As measured, ZrRh3 (Pm-3m) has a = 3.928 Å (Cu3Au-type, zirconium-rich limit of homogeneity range). MS2 predicts that L12 ZrRh₃ has a lattice constant a of 3.915 Å.
DD-RSH-CAM gives Pb₂BiNbO₆ (C2/m) a computed smallest direct gap of 3.291 eV.
rVV10 predicts that VTaCSe₂ (P3m1) (-0.75% biaxial strain in the (11-20) plane) has a lowest optical phonon at the zone centre (negative if imaginary) of 100.5 cm⁻¹.
DFT-r2SCAN gives Ba₂In₃Sn (Pmm2) a unscreened plasma energy of free electrons of 2.49 eV, a least unscreened plasma energy over polarisations of 2.37 eV, a lowest plasmon of 10.07 eV, a plasmonic quality −ε1/ε2 at 633 nm of 0.17, a sunlight absorbed by an opaque piece of 55 % and a daylight through a 10 nm film of 36 %.
DFT-r2SCAN predicts that Rb5Np2O8(O2)2 (C2/m) has an energy of formation of -2.01 eV per atom.
a search for surface states (r2SCAN) predicts that ordered Ga₀.₇₅Al₀.₂₅P (I4̄2m) (remark: may differ on a face or cut of like energy) has a computed reach of empty surface states into the gap of 0.48 eV, a computed reach of filled surface states into the gap of 0.00 eV and a computed part of the gap that surface states fill of 0.48 eV.
DFT-r2SCAN gives TiPt2 (Cmcm) a mean Bader charge (Ti) of 1.64 e and a mean Bader charge (Pt) of -0.82 e.
DFT-r2SCAN predicts that Ba2NiZn6 (P-3m1) has an electrons per atom (filled shells, Ba 5p) of 6.0, a band centre from the Fermi level (filled shells, Ba 5p) of -13.83 eV, an electrons per atom (filled shells, Ni 3d) of 9.1, a band centre from the Fermi level (filled shells, Ni 3d) of -1.74 eV, an electrons per atom (filled shells, Zn 3d) of 10 and a band centre from the Fermi level (filled shells, Zn 3d) of -7.39 eV.
r2SCAN+U predicts that NaCrGe2O6 (C2/c) has an other spins edge below the valence band top of 0.94 eV and an other spins edge above the conduction band bottom of 0.49 eV.
DFT-r2SCAN gives an AmOCl(100) slab (P4/nmm) (9.9 Å film) (remark: doubtful) a density of states within about 0.2 eV of the Fermi level of 0.630 states/eV per atom and a spin polarisation near the Fermi level of 100 %.
DFT-r2SCAN predicts that the Ge_Al defect in orthorhombic AgAlO₂ (1 in 8) has a lattice constant a of 5.425 Å, a lattice constant b of 7.033 Å, a lattice constant c of 5.435 Å, a mean distance from the doped site to its 4 nearest neighbours of 1.757 Å and a change in volume per atom of 1.808 %.
DFT-r2SCAN predicts that Cs2ZnZrSe4 (Fddd) has a volume of 36.8 Å³ per atom.
DFT-HSE06 predicts that Sc₂S₂Te (Immm) (+3% biaxial strain in the (001) plane) has a lattice constant a of 4.024 Å, a lattice constant b of 5.244 Å, a lattice constant c of 12.35 Å, a density of 3.589 g/cm³, a mean distance to the nearest neighbour of 2.647 Å and a shortest distance from Te to its first shell of neighbours of 2.926 Å.
r2SCAN+rVV10 predicts that CsLaS2 (R-3m) has a rms displacement along one axis at 298 K (Cs) of 0.136 Å, a rms displacement along one axis at 298 K (La) of 0.092 Å and a rms displacement along one axis at 298 K (S) of 0.104 Å.
DFT-r2SCAN gives YMg₂Zn (Cmcm) a field gradient Vzz (Zn) of -3.63 ×10²¹ V/m², a field gradient's asymmetry (Zn) of 0.08, a quadrupole coupling size (Zn) of 10.7 MHz and a highest NQR line (Zn) of 3.21 MHz.
DFT-r2SCAN gives Mg₇Pt₂Au₂ (Imm2) a resistivity times mean free path along worst axis of 17.5 ×10⁻¹⁶ Ω m².
DFT-r2SCAN gives Mg₄AuSn₃ (P4/mmm) an interband ε2 (0.5 eV) of 45, an interband ε2 (0.75 eV) of 34, an interband ε2 (1 eV) of 28, an interband ε2 (1.25 eV) of 30, an interband ε2 (1.5 eV) of 22 and an interband ε2 (2 eV) of 14.
DFT-r2SCAN gives non-crystalline W₅₀B₃₇Si₈Ta₅ (remark: a learned potential made the glass) a harmonic heat capacity (100 K) of 0.101 J/(g K), a harmonic heat capacity (150 K) of 0.134 J/(g K), a harmonic heat capacity (200 K) of 0.157 J/(g K), a harmonic heat capacity (250 K) of 0.174 J/(g K), a harmonic heat capacity (300 K) of 0.187 J/(g K) and a harmonic heat capacity (400 K) of 0.203 J/(g K).
DFT-r2SCAN gives Sr₃Ag₂Fe₂O₅Se₂ (I4/mmm) a mean Bader basin volume (Ag) of 18.3 Å³, a mean Bader basin volume (Sr) of 16.7 Å³, a mean Bader basin volume (Fe) of 8.5 Å³, a mean Bader basin volume (O) of 13.3 Å³ and a mean Bader basin volume (Se) of 27.7 Å³.
r2SCAN with HSE06 band edges predicts that Zr vacancy in BaZrN2 (P4/nmm) has a transition level above valence band (-3/-4) of 1.66 eV and a transition level below conduction band (-3/-4) of 0.41 eV.
DFT-HSE06 gives half-Heusler ScPtSb a computed least direct gap of 1.40 eV and a computed band gap with spin-orbit coupling of 0.79 eV.
DFT-HSE06 gives NaLiZnTe₂ (I4̄m2) (remark: doubtful) a hole mass (harmonic mean over directions) of 0.441 m_e.
DFT-r2SCAN predicts that Y₃PdAl₃Ge₂ (P6̄2m) has a mean interband ε2 from 800 to 2500 nm of 18.
r2SCAN+U gives MnIrO4 (I41md) a sizes of spin moments (with spin-orbit coupling, Mn) of 2.90 μB, a sizes of spin moments (with spin-orbit coupling, Ir) of 0.42 μB and a net spin moment (with spin-orbit coupling) of 2.26 μB per formula unit.
rSCAN predicts that Ga₂Al₆P₆BiSb (Cm) has a computed band gap of 0.00 eV.
PBE0 predicts that h-HoMnO₃ has an elastic constant C33 of 347 GPa, an elastic constant C44 of 108 GPa and an elastic constant C66 of 62.6 GPa.
r2SCAN shifted to the HSE06 gap gives KHoMo₂O₈ (Pbcn) a refractive index at long wavelengths of 1.95, an electronic permittivity of 3.79, a refractive index at 589 nm of 1.99, a birefringence at long wavelengths of 0.017, a birefringence at 589 nm of 0.015 and a Abbe number of 29.
DFT-r2SCAN gives Hf₂ZrFe₉ (R3̄m) a states at Fermi level with spin-orbit coupling of 0.41 per eV per atom and a cohesive energy with spin-orbit coupling of 5.08 eV/atom.
DFT-HSE06 gives a C₉H₁₀AgNO₂(012) slab (P2₁) (top layer H (out of CNH₃), then H, C (out of CH₂), C, 2 H, H (out of CH₄), C, OH, ONH, half a layer of C, Ag₂C₂ (out of Ag₂C₃H₂), C₂O, CH, CNH₂ (out of CNH₃) and 2 H, from the bulk band edges) a surface electron affinity of 1.07 eV.
DFT-r2SCAN predicts that CsZn₄P₃ (P4/mmm) has an energy above hull of 0.0 meV/atom, a cohesive energy of 2.51 eV/atom and a density of 4.72 g/cm³.
DFT-r2SCAN gives ZrNb2Mo (Cmmm) a density of states within about 0.4 eV of the Fermi level of 1.119 states/eV per atom and a highest zone-centre vibration of the computed cell of 231.2 cm⁻¹.
r2SCAN+rVV10 predicts that LaCd₂ZnP₃ (P6₃/mmc) has an energy of formation of -0.69 eV per atom.